Computed values

Q: What does r²SCAN+rVV10 give for Ag2 Cl6 Rh1 (R-3)?
A: The Rh–Cl nearest-neighbor distance is 2.34 Å and the Ag–Cl nearest-neighbor distance is 2.67 Å.

Task: estimate the r²SCAN+rVV10 result for Cs1 Rb3 Te6 Th2 (C2/m).
Answer: Vzz(Cs) -8.97 ×10²¹ V/m², electric field gradient asymmetry η at the cesium nucleus 0.77, Cs quadrupolar coupling constant CQ (absolute value) 0.744 MHz, Cs NQR frequency ν_NQR (highest line) 0.149 MHz, Vzz(Th) -12.9 ×10²¹ V/m² and electric field gradient asymmetry η at the thorium nucleus 0.71